Computed values

hexagonal TaB2(0001) on a cubic K2SiF6(111) substrate by r2SCAN+rVV10 => shortest distance across 3.22 Å, interface dipole 0.389 eV
B27-TiB(101) on an antifluorite Mg2Si(111) substrate by r2SCAN+rVV10 => shortest distance across 2.12 Å, interface dipole 1.09 eV
hexagonal Mn5Ge3(0001) on a rhombohedral RbErO2(0001) substrate by r2SCAN+rVV10 => shortest distance across 1.93 Å, interface dipole 4.51 eV
P41212 SiO2(100) on F-43m CdTe(100) by r2SCAN+rVV10 => shortest distance across 2.14 Å
P63/mmc Ti(0001) on P-3m1 Ba5Ta4O15(0001) by r2SCAN+rVV10 => shortest distance across 1.96 Å, interface dipole 2.88 eV
cubic NiAl(111) on an orthorhombic Si2N2O(110) substrate, lattice match 2 by r2SCAN+rVV10 => shortest distance across 1.82 Å, interface dipole -0.355 eV
tetragonal CoPt(100) on a rhombohedral KTbS2(10-11) substrate by r2SCAN+rVV10 => shortest distance across 2.29 Å, interface dipole 1.28 eV
cubic MgAu(110) on a cubic Ge(110) substrate by r2SCAN+rVV10 => shortest distance across 2.58 Å, interface dipole -0.592 eV
cubic RuAl(111) on a tetragonal BaMoO4(101) substrate by r2SCAN+rVV10 => shortest distance across 2.07 Å, interface dipole 2.34 eV
tetragonal GeO2(100) on a cuprite Cu2O(110) substrate by r2SCAN+rVV10 => shortest distance across 1.86 Å
bcc K(111) on a hexagonal BN(0001) substrate by r2SCAN+rVV10 => shortest distance across 3.40 Å, interface dipole 0.67 eV
orthorhombic NiSi(001) on a tetragonal HfO2(001) substrate by r2SCAN+rVV10 => shortest distance across 1.70 Å, interface dipole -0.30 eV
Pm-3m TmAu(111) on P-3m1 CaMg2Sb2(10-11) by r2SCAN+rVV10 => shortest distance across 2.67 Å, interface dipole -0.26 eV
tetragonal Cr5B3(001) on a tetragonal FePt(001) substrate by r2SCAN+rVV10 => shortest distance across 2.41 Å, contact potential -0.155 eV
B2 TbMg(111) on an α-Ti3SiC2(0001) substrate by r2SCAN+rVV10 => shortest distance across 2.72 Å, contact potential -2.33 eV
SiO2(001) (I-42d) on a cubic Ge(111) substrate by r2SCAN+rVV10 => shortest distance across 1.80 Å
Fm-3m PrH2(110) on Fm-3m PbS(100) by r2SCAN+rVV10 => shortest distance across 2.79 Å
P4/nmm ZrSiSe(001) on Fd-3m Y2Ti2O7(100) by r2SCAN+rVV10 => shortest distance across 2.17 Å, interface dipole 0.50 eV
monoclinic CuAl(001) on a tetragonal InGaP2(100) [zincblende (110)] substrate by r2SCAN+rVV10 => shortest distance across 2.27 Å, interface dipole 0.02 eV
C15 ZrW2(111) on a tetragonal ZnF2(101) substrate by r2SCAN+rVV10 => shortest distance across 2.08 Å, interface dipole -1.19 eV
fcc Pb(100) on a tetragonal Ag2BaGeS4(001) substrate by r2SCAN+rVV10 => shortest distance across 3.01 Å, interface dipole -0.401 eV
hexagonal NbSe2(0001) on a rhombohedral Ga2O3(0001) substrate by r2SCAN+rVV10 => shortest distance across 2.81 Å, interface dipole -0.639 eV
cubic CoAl(100) on a cubic Ge(100) substrate, lattice match 3 by r2SCAN+rVV10 => shortest distance across 2.35 Å, interface dipole -0.136 eV
cuprite Cu2O(110) on a cubic PbSe(110) substrate by r2SCAN+rVV10 => shortest distance across 2.24 Å